Ag2Au4Ga [C2/m] by r2SCAN meta-GGA → states at Fermi level with spin-orbit coupling 0.27 per eV per atom
RhBiSb [P2₁/c] by r2SCAN meta-GGA → states at Fermi level with spin-orbit coupling 0.32 per eV per atom
Ta₄ZnGaC₂ [P-6m2] by r2SCAN meta-GGA → states at Fermi level with spin-orbit coupling 0.35 per eV per atom
IrZn3 [P63/mmc] by r2SCAN meta-GGA → states at Fermi level with spin-orbit coupling 0.35 per eV per atom, cohesive energy with spin-orbit coupling 2.92 eV/atom
Rb₂CeCu₃Te₅ [C2/m] by r2SCAN+rVV10 → states at Fermi level with spin-orbit coupling 0.34 per eV per atom
CaCoIrSi₂ [I-4m2] by r2SCAN meta-GGA → states at Fermi level with spin-orbit coupling 0.30 per eV per atom, cohesive energy with spin-orbit coupling 5.26 eV/atom
AuGaAl [P4₂/mmc] by r2SCAN meta-GGA → states at Fermi level with spin-orbit coupling 0.28 per eV per atom
La₂Pt₄CuAl₃ [P-4m2] by r2SCAN meta-GGA → states at Fermi level with spin-orbit coupling 0.62 per eV per atom, cohesive energy with spin-orbit coupling 5.34 eV/atom
LaTiPt2Al [I-4m2] by r2SCAN meta-GGA → states at Fermi level with spin-orbit coupling 0.94 per eV per atom, cohesive energy with spin-orbit coupling 5.58 eV/atom
Y₄HfIn₅ [P4/mmm] by r2SCAN meta-GGA → states at Fermi level with spin-orbit coupling 0.45 per eV per atom
TaNbO4 [P2/c] by r2SCAN meta-GGA → states at Fermi level with spin-orbit coupling 0.12 per eV per atom, cohesive energy with spin-orbit coupling 7.01 eV/atom
Sc₆SiTe₃Se₂ [C2/m] by r2SCAN meta-GGA → states at Fermi level with spin-orbit coupling 0.52 per eV per atom
LaGd₂Mg₃Ir₂Pt [Amm2] by r2SCAN meta-GGA → states at Fermi level with spin-orbit coupling 0.54 per eV per atom
Y₂Au₃Al₄Si₂ [Cmmm] by r2SCAN meta-GGA → states at Fermi level with spin-orbit coupling 0.29 per eV per atom
ScAuSb₂ [Cm] by r2SCAN meta-GGA → states at Fermi level with spin-orbit coupling 0.35 per eV per atom
NbMnNiIr [Pmmm] by r2SCAN meta-GGA → states at Fermi level with spin-orbit coupling 0.60 per eV per atom, cohesive energy with spin-orbit coupling 5.50 eV/atom
BaYSn [P4/nmm] by r2SCAN meta-GGA → states at Fermi level with spin-orbit coupling 0.11 per eV per atom
CaPuTe₂ [P-3m1] by r2SCAN+rVV10 → states at Fermi level with spin-orbit coupling 0.45 per eV per atom
TlMn4O8 [C2/m] by r2SCAN+U → states at Fermi level with spin-orbit coupling 0.30 per eV per atom
WC-type tantalum arsenide by r2SCAN meta-GGA → states at Fermi level with spin-orbit coupling 0.12 per eV per atom
Hf₂Fe₃Pt [P6₃/mmc] by r2SCAN meta-GGA → states at Fermi level with spin-orbit coupling 0.38 per eV per atom, cohesive energy with spin-orbit coupling 5.63 eV/atom
CuIBr [P2₁/c] by r2SCAN+U+rVV10 → states at Fermi level with spin-orbit coupling 0.67 per eV per atom
Hf₆PdCu [I4/mmm] by r2SCAN meta-GGA → states at Fermi level with spin-orbit coupling 0.81 per eV per atom
CaFeIrGe₂ [I-4m2] by r2SCAN meta-GGA → states at Fermi level with spin-orbit coupling 0.38 per eV per atom
Mg₂Au₉Zn [P4/mmm] by r2SCAN meta-GGA → states at Fermi level with spin-orbit coupling 0.31 per eV per atom
Y₃Ir₈Cu [R3m] by r2SCAN meta-GGA → states at Fermi level with spin-orbit coupling 0.89 per eV per atom, cohesive energy with spin-orbit coupling 6.19 eV/atom
SbP2 [C2/m] by r2SCAN+rVV10 → states at Fermi level with spin-orbit coupling 0.35 per eV per atom
YbPd₂Sn [Fm-3m] by r2SCAN meta-GGA → states at Fermi level with spin-orbit coupling 1.73 per eV per atom
HfZrTiNi3PdAs4 [Pm] by r2SCAN meta-GGA → states at Fermi level with spin-orbit coupling 0.15 per eV per atom
Pd6In2Bi [P-62m] by r2SCAN meta-GGA → states at Fermi level with spin-orbit coupling 0.36 per eV per atom
NiAuZn₆ [C2/m] by r2SCAN meta-GGA → states at Fermi level with spin-orbit coupling 0.25 per eV per atom
CrFe₅Ir₆ [Immm] by r2SCAN meta-GGA → states at Fermi level with spin-orbit coupling 0.46 per eV per atom, cohesive energy with spin-orbit coupling 5.58 eV/atom